DFT results

| Formula | Space group | Theory | Result | measured |
|---|---|---|---|---|
| rhombohedral SrPb2NpO6 | R3 | r2SCAN shifted to the HSE06 gap | long-wavelength refractive index 2.21; ε_inf 4.90; refractive index n (λ = 589 nm) 2.29; long-wavelength refractive-index anisotropy 0.049; optical birefringence at 589 nm 0.057; Abbe value 20 | - |
| 12H-Na2Ba6Cr2Ru2O17 | - | r2SCAN shifted to the HSE06 gap | long-wavelength refractive index 2.04; ε_inf 4.18; refractive index n (λ = 589 nm) 2.15; long-wavelength refractive-index anisotropy 0.104; optical birefringence at 589 nm 0.169; direct absorption onset at α = 1 μm⁻¹ 2.37 eV | - |
| monoclinic bismuth diselenide | C2/m | r2SCAN shifted to the HSE06 gap+SOC | long-wavelength refractive index 4.12; ε_inf 17.0; refractive index n (λ = 589 nm) 4.60; long-wavelength refractive-index anisotropy 0.808; optical birefringence at 589 nm 1.935; direct absorption onset at α = 1 μm⁻¹ 0.95 eV | - |
| monoclinic ZrSn2Br8 | C2/m | r2SCAN+rVV10 shifted to the HSE06 gap | long-wavelength refractive index 2.26; ε_inf 5.13; refractive index n (λ = 589 nm) 2.44; long-wavelength refractive-index anisotropy 0.195; optical birefringence at 589 nm 0.279; Abbe value 8.0 | - |
| Cs3Ca2PbF9 | P-3m1 | r2SCAN shifted to the HSE06 gap | long-wavelength refractive index 1.57; ε_inf 2.46; refractive index n (λ = 589 nm) 1.58; long-wavelength refractive-index anisotropy 0.000; optical birefringence at 589 nm 0.000; Abbe value 57 | - |
| trigonal CsTaTeO6 | P312 | r2SCAN shifted to the HSE06 gap | long-wavelength refractive index 1.78; ε_inf 3.18; refractive index n (λ = 589 nm) 1.82; long-wavelength refractive-index anisotropy 0.096; optical birefringence at 589 nm 0.108; Abbe value 34 | - |
| monoclinic AgB2AsO6 | C2/c | r2SCAN+rVV10 shifted to the HSE06 gap | long-wavelength refractive index 1.77; ε_inf 3.14; refractive index n (λ = 589 nm) 1.80; long-wavelength refractive-index anisotropy 0.055; optical birefringence at 589 nm 0.059; Abbe value 40 | - |
| monoclinic MgInF3 | C2/m | r2SCAN+rVV10 shifted to the HSE06 gap | long-wavelength refractive index 1.94; ε_inf 3.76; refractive index n (λ = 589 nm) 2.12; long-wavelength refractive-index anisotropy 0.366; optical birefringence at 589 nm 0.586; Abbe value 6.0 | - |
| C12H8N2O4S2 | C2/c | r2SCAN+rVV10 shifted to the HSE06 gap | long-wavelength refractive index 1.97; ε_inf 3.90; refractive index n (λ = 589 nm) 2.12; long-wavelength refractive-index anisotropy 0.452; optical birefringence at 589 nm 0.578; Abbe value 7.1 | - |
| triclinic AsS5Cl | P1 | r2SCAN+rVV10 shifted to the HSE06 gap | long-wavelength refractive index 2.22; ε_inf 4.95; refractive index n (λ = 589 nm) 2.34; long-wavelength refractive-index anisotropy 0.291; optical birefringence at 589 nm 0.372; Abbe value 14 | - |
| C9H13NO6 | P21 | r2SCAN+rVV10 shifted to the HSE06 gap | long-wavelength refractive index 1.56; ε_inf 2.45; refractive index n (λ = 589 nm) 1.58; long-wavelength refractive-index anisotropy 0.032; optical birefringence at 589 nm 0.034; Abbe value 72 | - |
| monoclinic ferric orthophosphate | - | r2SCAN+U shifted to the HSE06 gap | long-wavelength refractive index 1.73; ε_inf 2.99; refractive index n (λ = 589 nm) 1.78; long-wavelength refractive-index anisotropy 0.025; optical birefringence at 589 nm 0.031; Abbe value 19 | FePO4 (heterosite, Pnma): refractive index = 1.86 (at 589 nm, least principal value, natural mineral, may contain Mn) |
| rhombohedral KTmSe2 | R-3m | r2SCAN+rVV10 shifted to the HSE06 gap | long-wavelength refractive index 2.26; ε_inf 5.12; refractive index n (λ = 589 nm) 2.39; long-wavelength refractive-index anisotropy 0.114; optical birefringence at 589 nm 0.154; Abbe value 13 | - |
| rhombohedral PbAl2Sb2O7 | R32 | r2SCAN shifted to the HSE06 gap+SOC | long-wavelength refractive index 1.96; ε_inf 3.84; refractive index n (λ = 589 nm) 2.02; long-wavelength refractive-index anisotropy 0.073; optical birefringence at 589 nm 0.083; Abbe value 21 | - |
| triclinic CoV3O8 | P1 | r2SCAN+U shifted to the HSE06 gap | long-wavelength refractive index 2.49; ε_inf 6.18; refractive index n (λ = 589 nm) 2.82; long-wavelength refractive-index anisotropy 0.329; optical birefringence at 589 nm 0.499; direct absorption onset at α = 1 μm⁻¹ 2.18 eV | - |
| monoclinic C6H14O5 | P21 | r2SCAN+rVV10 shifted to the HSE06 gap | long-wavelength refractive index 1.56; ε_inf 2.43; refractive index n (λ = 589 nm) 1.57; long-wavelength refractive-index anisotropy 0.020; optical birefringence at 589 nm 0.020; Abbe value 80 | - |
| cubic Th6IrCl15 | Im-3m | r2SCAN+rVV10 shifted to the HSE06 gap | long-wavelength refractive index 2.17; ε_inf 4.72; refractive index n (λ = 589 nm) 2.71; direct absorption onset at α = 1 μm⁻¹ 1.95 eV; calculated energy difference ΔE (absorption onset minus band gap) 0.21 eV; direct absorption onset at α = 10 μm⁻¹ 2.08 eV | - |
| tetragonal CsInO2 | I-42d | r2SCAN shifted to the HSE06 gap | long-wavelength refractive index 1.84; ε_inf 3.38; refractive index n (λ = 589 nm) 1.89; long-wavelength refractive-index anisotropy 0.043; optical birefringence at 589 nm 0.042; Abbe value 20 | - |
| CsMnAs | P4/nmm | r2SCAN+rVV10 shifted to the HSE06 gap | long-wavelength refractive index 2.75; ε_inf 7.58; refractive index n (λ = 589 nm) 3.28; long-wavelength refractive-index anisotropy 0.199; optical birefringence at 589 nm 0.362; direct absorption onset at α = 1 μm⁻¹ 1.79 eV | - |
| cubic MnCr2Se2S2 | F-43m | r2SCAN shifted to the HSE06 gap | long-wavelength refractive index 2.87; ε_inf 8.23; refractive index n (λ = 589 nm) 3.50; direct absorption onset at α = 1 μm⁻¹ 2.03 eV; calculated energy difference ΔE (absorption onset minus band gap) 0.54 eV; direct absorption onset at α = 10 μm⁻¹ 2.33 eV | - |
| orthorhombic RbCuMgTe2 | Cmme | r2SCAN+rVV10 shifted to the HSE06 gap | long-wavelength refractive index 2.27; ε_inf 5.14; refractive index n (λ = 589 nm) 2.41; long-wavelength refractive-index anisotropy 0.050; optical birefringence at 589 nm 0.044; Abbe value 12 | - |
| β-V2O5 | P21/m | r2SCAN+rVV10 shifted to the HSE06 gap | long-wavelength refractive index 2.46; ε_inf 6.06; refractive index n (λ = 589 nm) 2.62; long-wavelength refractive-index anisotropy 0.260; optical birefringence at 589 nm 0.316; Abbe value 12 | V2O5 (Pmmn): refractive index = 2.42, electronic permittivity = 4 |
| Ni(SO4)2 | R3 | r2SCAN+U shifted to the HSE06 gap | long-wavelength refractive index 1.88; ε_inf 3.53; refractive index n (λ = 589 nm) 1.84; long-wavelength refractive-index anisotropy 0.034; optical birefringence at 589 nm 0.044; direct absorption onset at α = 1 μm⁻¹ 1.65 eV | - |
| orthorhombic RbPu2O7 | Imma | r2SCAN shifted to the HSE06 gap | long-wavelength refractive index 2.20; ε_inf 4.85; refractive index n (λ = 589 nm) 2.40; long-wavelength refractive-index anisotropy 0.219; optical birefringence at 589 nm 0.207; direct absorption onset at α = 1 μm⁻¹ 2.58 eV | - |